Task: estimate the r2SCAN meta-GGA result for orthorhombic Sn2AlY2 in Immm, No. 71.
Answer: unscreened intraband plasma energy 4.40 eV, smallest principal value of unscreened ħω_p 3.03 eV, lowest bulk plasmon energy 13.56 eV, fraction of incident sunlight absorbed by an opaque specimen 46 %, VLT (10 nm film) 28 % and bandwidth of hyperbolic dispersion 0.00 eV

Q: What does r2SCAN meta-GGA give for Pt2ZnAl in P4/mmm?
A: The ΔE_f is -0.86 eV/atom.

Q: What does DFT-LDA give for rhombohedral AuK2H in R-3m, No. 166?
A: The computed lowest direct band-gap energy E_dir is 2.228 eV.

Task: estimate the r2SCAN with spin–orbit coupling result for HfNi3 in R-3m (remark: The undoped crystal's own electrons and holes change the coefficient by 10 μV/K or more up to 10²¹ per cm³ at 300 K, up to 10²¹ at 600 K and up to 10²¹ at 900 K, and the second set's often at heavier doping and lower temperature too. Those values, of which some even have their sign reversed, hang on the overlap, and on giving electrons and holes the same relaxation time. HSE06 gives these bands no gap).
Answer: n_i(300 K) 9.7e+20 cm⁻³, n_i(600 K) 1.1e+21 cm⁻³ and n_i(900 K) 1.2e+21 cm⁻³

Q: What does r2SCAN+rVV10 give for triclinic C2H18N8O8P2 in P-1, No. 2?
A: The average net Bader charge per C atom is 1.82 e, the average net Bader charge per H atom is 0.52 e, the average net Bader charge per P atom is 3.87 e, the average net Bader charge per O atom is -1.51 e and the average net Bader charge per N atom is -1.08 e.

Task: estimate the N12 result for tetragonal Nb2Ti in I4/mmm, No. 139.
Answer: volume per atom 17.3 A^3/atom

Task: estimate the r2SCAN+rVV10 result for tetragonal InCs4Br5 in I4, No. 79.
Answer: G-modulus 5.0 GPa, Young modulus 13.3 GPa, Poisson's ratio σ 0.32, theoretical density 3.94 g/cm3, K 12.1 GPa and universal elastic anisotropy (A_U) 6.6

Task: estimate the r2SCAN meta-GGA result for TiSnO4 in I41md (remark: signs depend on the cell's orientation).
Answer: bare electronic contribution to r51 0.07 pm/V, bare electronic contribution to r13 0.08 pm/V and bare electronic contribution to r33 -0.41 pm/V